{"compound": "crystalline W3VC4 on amorphous Al2O3", "method": "r2SCAN with HSE06 band edges", "remark": "a learned potential made the glass; doubtful", "hole barrier [eV]": 4.035}